First-principles data

Within r²SCAN, AgBe2GaSe4 (space group I-42m) is found to have a bulk modulus of 69 GPa.
the potassium scandium tin oxide K2Sc2SnO6 (space group C2/m, No. 12) was studied in r²SCAN, where its field gradient Vzz (K) equals -4.69 ×10²¹ V/m², its field gradient's asymmetry (K) equals 0.04, its quadrupole coupling size (K) equals 6.84 MHz, its highest NQR line (K) equals 3.42 MHz, its field gradient Vzz (Sc) equals 3.55 ×10²¹ V/m² and its field gradient's asymmetry (Sc) equals 0.12.
The point defect Vac_Cd in cadmium beryllium telluride Cd3BeTe4 (space group I-42m, No. 121) (Wyckoff position 2a at (0, 0, 0), chemical potentials most favourable to the defect) was studied in r2SCAN+rVV10 with HSE06 band edges, where its formation energy with Fermi level in mid gap equals 0.67 eV.
Within r²SCAN, the zinc beryllium oxide Zn2BeO3 (space group Imm2, No. 44) is found to have an electronic permittivity by r2SCAN of 3.76.
Within r2SCAN+rVV10, PaHI6 (space group C2/m, No. 12) is found to have an electrons per atom (filled shells, Pa 6d) of 2.8, an electrons per atom (filled shells, Pa 5f) of 1.7, a band centre from the valence band top (filled shells, Pa 5f) of -1.14 eV, an electrons per atom (filled shells, H 1s) of 0.7, a band centre from the valence band top (filled shells, H 1s) of -5.35 eV and an electrons per atom (filled shells, I 5p) of 5.1.
the silver indium telluride AgInTe2 (space group I-42d, No. 122) (at p = 0.5 GPa) was studied in HISS, where its lowest optical phonon at the zone centre (negative if imaginary) equals 33.29 cm⁻¹.
Within r2SCAN+rVV10, YbOCl (space group R-3m, No. 166) is found to have a shear modulus of 24.0 GPa, a Young's modulus of 61.1 GPa, a Poisson ratio of 0.27, a density of 6.81 g/cm³, a hydrostatic bulk modulus of 35.9 GPa and a universal anisotropy index of 3.8.
the potassium calcium lead fluoride K2CaPbF6 (space group P21/c, No. 14) was studied in r²SCAN, where its formation energy equals -3.20 eV per atom.
Within r²SCAN, the (101) surface of DyPaO4 (space group P4/mmm) is found to have a surface energy of 0.97 J/m².
Within r²SCAN, the calcium tin selenide CaSn2Se3 (space group Immm, No. 71) (+2.25% [001]/[010] shear strain) (remark: doubtful: the cell may not be fully relaxed) is found to have a lowest optical phonon at the zone centre (negative if imaginary) of -34.39 cm⁻¹ and a mean electronic relative permittivity of 15.80.
MoP2 (space group Cmc21) (+2% biaxial strain in the (100) plane) was studied in vdW-DF3-opt1, where its density of states within about 0.2 eV of the Fermi level equals 0.166 states/eV per atom, its energy relative to the unstrained cell equals 13.95 meV/atom and its mean in-plane stress, positive in tension equals 7.398 GPa.
Within r²SCAN, the chromium arsenide CrAs2 (space group Pnnm, No. 58) is found to have a nearest neighbours (As–As) of 2.44 Å and a nearest neighbours (Cr–As) of 2.50 Å.
cubic LaRu2(100)/orthorhombic BaTiO3(100) was studied in r2SCAN+rVV10, where its shortest distance across equals 2.30 Å and its interface dipole equals -0.44 eV.
Within MACE-MPA-0 (machine-learned potential), TaSiAs (space group P4/nmm, No. 129) is found to have a formation energy of -0.52 eV per atom.
Within r2SCAN with HSE06 band edges, the point defect Mg_Dy in Dy2OS2 (space group P21/c, No. 14) (4e site at (0.08, 0.14, 0.32), most favorable growth conditions for the defect) (remark: further charges may be stable) is found to have a formation energy with Fermi level at valence band top (charge 0) of 1.92 eV and a formation energy with Fermi level at valence band top (charge -1) of 2.28 eV.
Na2Mg(SO4)2·16H2O (space group P-1) was studied in r2SCAN + SOC, where its valence spin splitting equals 0.00 meV, its valence spin splitting coefficient α equals 0.00 eV Å, its conduction spin splitting equals 0.00 meV and its conduction spin splitting coefficient α equals 0.00 eV Å.
Within r²SCAN, MgB9N (space group R-3m, No. 166) is found to have a band edge's slope at 300 K (conduction edge at a fixed lattice) of -0.19 meV/K, a band edge's zero point shift (conduction edge at a fixed lattice) of -94 meV and a band edge's shift at 300 K (conduction edge at a fixed lattice) of -129 meV.
the lanthanum indium sulfide LaInS3 (space group Pnma, No. 62) was studied in an optimally tuned hybrid with spin-orbit coupling, where its calculated band gap equals 1.97 eV.
W3Co2SiC (space group Fd-3m, No. 227) was studied in r²SCAN, where its density equals 14.09 g/cm³, its energy above competing phases equals -13 meV/atom, its cohesive energy equals 6.74 eV/atom and its states at Fermi level equals 0.43 per eV per atom.
intermetallic YHf2Co2 (space group I4/mmm, No. 139) was studied in r²SCAN, where its interband ε2 (0.5 eV) equals 38, its interband ε2 (0.75 eV) equals 37, its interband ε2 (1 eV) equals 23, its interband ε2 (1.25 eV) equals 25, its interband ε2 (1.5 eV) equals 22 and its interband ε2 (2 eV) equals 20.
Mo3Co2Cu3 (space group R32) was studied in HSE06 (remark: doubtful: a missing or small moment may come from starting with too little spin, or none), where its volume equals 12.9 Å³ per atom.
Within r2SCAN+rVV10, cubic RbF(100)/monoclinic Al2O3(100) is found to have a work of separation of 0.637 J/m², a shortest distance across of 1.88 Å and an interface dipole of -2.82 eV.
intermetallic Mg3In2Ga2 (space group P-1, No. 2) was studied in r²SCAN, where its states at the Fermi level per eV per atom of its element (In 5s) equals 0.10, its states at the Fermi level per eV per atom of its element (In 5p) equals 0.39, its states at the Fermi level per eV per atom of its element (Ga 4s) equals 0.11 and its states at the Fermi level per eV per atom of its element (Ga 4p) equals 0.37.
Within r2SCAN + SOC, conduction-band electrons in La2O2Te (space group I4/mmm, No. 139) is found to have a Seebeck coefficient at 900 K (doping 1e+18 per cm³) of -823 μV/K, a Seebeck coefficient at 900 K (doping 1e+19 per cm³) of -625 μV/K, a Seebeck coefficient at 900 K (doping 1e+20 per cm³) of -426 μV/K and a Seebeck coefficient at 900 K (doping 1e+21 per cm³) of -228 μV/K.